We ran r2SCAN+rVV10 on PdO2 in R-3m and found that its mean on-site interatomic force constant (IFC) for Pd is 597 N/m and its mean on-site interatomic force constant (IFC) for O is 250 N/m.
When Hf6IrSe2 in P-62m is calculated with DFT (r2SCAN), the DOS at the Fermi level (SOC included) is 0.49 per eV per atom.
When Sr2BN2Cl (201) in Pnma (top layer Cl, then Sr, from the bulk band edges) is calculated with hybrid DFT (HSE06), the surface electron affinity (EA) is 0.34 eV.
When ordered Hf2Mo0.5W0.5Pb in P4/mmm ((100) biaxial strain, ε_∥ = +3%, ε_⊥ = 0) is calculated with DFT-PBEsol, the calculated band gap is 0.00 eV.